Calculated properties

r2SCAN+rVV10 run on BaS3 (barium trisulfide) in P21212 finished: unit-cell volume = 424.3 Å³, number of formula units Z = 4, volume per atom = 26.52 Å³
PET-MAD-S 1.6 (machine-learned potential) run on In4GaAlP6 in P3m1 finished: cell volume V = 286.8 Å³, number of atoms in the cell = 12
PET-OMat-S (machine-learned potential) run on Mn2Ge in I4/mmm finished: cell volume = 162.3 Å³, number of formula units Z = 4, volume per atom = 13.52 Å³
PET-MAD-S 1.6 (machine-learned potential) run on CsSrBrCl2 in P4mm finished: cell volume V (Z = 1) = 194.3 Å³
r2SCAN meta-GGA run on CdAs2O6 in P-31m finished: unit-cell volume (Z = 1) = 100.2 Å³, volume per atom = 11.13 Å³
PW91 run on Cd2STe in P3m1 finished: unit cell volume = 123.0 Å³, number of atoms in the cell = 4
r2SCAN meta-GGA run on Sr2AuN in Cmcm finished: unit cell volume = 375.8 Å³, number of formula units Z = 4
r2SCAN meta-GGA run on NaIrTe2 in P63/mmc finished: unit cell volume = 208.6 Å³, number of formula units Z = 2
optB86b-vdW run on SnPbGe2Te6 in P312 finished: unit cell volume (Z = 1) = 323.2 Å³, volume per atom = 32.32 Å³
r2SCAN+U run on Cs2V5O13 in I4mm finished: unit cell volume (40 atoms) = 716.0 Å³
r2SCAN meta-GGA run on MgNiO2 in R-3m finished: cell volume V (hexagonal axes, Z = 3) = 109.9 Å³
MACE-MPA-0 (machine-learned potential) run on BaIrRhO6 in P312 finished: cell volume V = 141.8 Å³, number of atoms in the cell = 9
SevenNet-l3i5 (machine-learned potential) run on HfZr2PdNi3P4 in Pm finished: cell volume V (11 atoms) = 168.2 Å³
rSCAN run on HfTiN2 in P-6m2 finished: unit cell volume = 42.06 Å³, number of atoms in the cell = 4, volume per atom = 10.52 Å³
PET-OMAD-S (machine-learned potential) run on ZrPtAl in P-62m finished: conventional cell volume (9 atoms) = 157.0 Å³, volume per atom = 17.44 Å³
r2SCAN meta-GGA run on PaB6 in Pm-3m finished: cell volume V (Z = 1) = 67.13 Å³